Computed values

vdW-DF-cx predicts that SrCa2Se2S [I4mm] has a total magnetic moment of 0.00 μB per formula unit.

r2SCAN gives PbBOF3 [P21, No. 4] a total magnetic moment of 0.00 μB per formula unit.

r2SCAN+rVV10 gives Cs2Cu2PaSe4 [C2/m] a total magnetic moment of 0.00 μB per formula unit.

r2SCAN gives magnesium fluoride [Cmcm, No. 63] a total magnetic moment of 0.00 μB per formula unit.

PBEsol gives MnFeS3 [P21/m, No. 11] (remark: other calculations of this phase find no net moment) a total magnetic moment of 3.32 μB per formula unit.

HSE06 gives palladium(II) fluoride [I41/amd, No. 141] a total magnetic moment of 0.00 μB per formula unit.

r2SCAN+rVV10 gives Tl2CdSnSe4 [Cmcm, No. 63] a total magnetic moment of 0.00 μB per formula unit.

r2SCAN predicts that La3Si3Sb [C2/m, No. 12] (remark: the magnetic order is undecided) has a total magnetic moment of 0.3 μB per formula unit.

LAK predicts that γ′-Fe4C [Pm-3m] has a total magnetic moment of 10.65 μB per formula unit.

PBEsol predicts that PdFe4Ni2 [P-1, No. 2] (remark: another spin order may be lower) has a total magnetic moment of 12.10 μB per formula unit.

r2SCAN+rVV10 gives Ba2AgAs [R-3m] a total magnetic moment of 0.00 μB per formula unit.

r2SCAN gives NaMnFeAs2 [I-4m2, No. 119] a total magnetic moment of 0.04 μB per formula unit.